| Crystal | Symmetry | Functional | Unit cell volume (Z = 2) [Å³] |
|---|---|---|---|
| CaNiZnSi2 | I-4m2 | DFT (r2SCAN) | 161.4 |